DFT results

With SG4, we obtain for As2 Cd2 Pb1 Sb2 Sn1 (space group P1) a unit cell volume of 253.0 Å³ and a number of atoms in the cell of 8.
Calculations on thallium gallium selenide (space group I4/mcm) with PBEsol yield a unit cell volume (Z = 4) of 404.5 Å³.
With PBEsol, we obtain for Hf1 Ir9 Ti2 (space group P-3m1) a unit cell volume of 173.2 Å³ and a number of atoms in the cell of 12.
Calculations on Br1 Eu1 N1 Sr1 (space group P6₃mc) with r2SCAN yield a unit cell volume (Z = 2) of 188.1 Å³.
Calculations on B2 ScAg with revPBE yield a unit cell volume (Z = 1) of 41.68 Å³.
With r²SCAN+D4, we obtain for caesium iodate (space group R3m) a unit cell volume (hexagonal axes) of 303.3 Å³ and a number of atoms in the cell of 15.
With Stillinger-Weber (force field), we obtain for Cd1 Hg2 Se3 (space group Cc) a unit cell volume (Z = 4) of 671.8 Å³.
With r²SCAN+rVV10, we obtain for In1 K1 Te2 (space group I4/mcm) a unit cell volume (Z = 4) of 542.4 Å³.
With r2SCAN, we obtain for Cr1 La1 N4 Y1 (space group P2₁/m) a unit cell volume (Z = 2) of 202.5 Å³ and a volume per atom of 14.46 Å³.
Calculations on Bi1 O1 S2 Sc1 (space group P4/nmm) with MACE-MPA-0 (machine-learned potential) yield a unit cell volume of 197.2 Å³ and a number of formula units Z of 2.
Calculations on AlTi4N3 (space group P63/mmc) with HSE06 yield a unit cell volume of 177.1 Å³ and a number of atoms in the cell of 16.
Calculations on Cd1 Mg1 O10 Zn8 (space group Cmmm) with PET-OMAD-S (machine-learned potential) yield a unit cell volume of 403.7 Å³ and a number of atoms in the cell of 40.
With r2SCAN, we obtain for B1 F1 Mg2 O3 (space group Pnma) a unit cell volume (Z = 4) of 271.3 Å³.
With PBEsol, we obtain for NbW (space group Fd-3m) a unit cell volume of 262.3 Å³ and a number of formula units Z of 8.
With SevenNet-l3i5 (machine-learned potential), we obtain for Al2 Ga1 In1 N4 (space group P4mm) a unit cell volume of 85.95 Å³, a number of atoms in the cell of 8 and a volume per atom of 10.74 Å³.
With r²SCAN+U, we obtain for CoTi2O2(PO4)2 (space group P21/c) a unit cell volume (30 atoms) of 347.1 Å³.
With EAM (force field), we obtain for Ag1 Co3 Cu2 (space group Pm) a unit cell volume (6 atoms) of 75.44 Å³.
With PBEsol, we obtain for Ca4 La1 Y3 Zn4 (space group Cm) (remark: doubtful: it relaxed to a cell whose proportions differ from the given one's by over 8%) a unit cell volume of 658.0 Å³ and a number of atoms in the cell of 24.
With PBEsol, we obtain for Ir1 Ni2 Pt1 Sc2 (space group P1) a unit cell volume (Z = 2) of 178.9 Å³.
Calculations on Ir1 Lu1 O4 (space group P2₁/c) with r2SCAN yield a unit cell volume of 282.5 Å³ and a number of formula units Z of 4.
With PBEsol, we obtain for K2 Nb1 O6 Ta1 (space group I4mm) a unit cell volume (20 atoms) of 254.6 Å³.
With r2SCAN, we obtain for H5 Ir1 Sr2 (space group I4mm) a unit cell volume (Z = 2) of 222.7 Å³.
Calculations on Ga1 I1 O6 Pb1 (space group P312) with MACE-MPA-0 (machine-learned potential) yield a unit cell volume (Z = 1) of 131.3 Å³ and a volume per atom of 14.59 Å³.
With PET-MAD-S 1.6 (machine-learned potential), we obtain for C1 Hf2 Mo3 N3 Si1 (space group Imm2) a unit cell volume (Z = 2) of 258.0 Å³.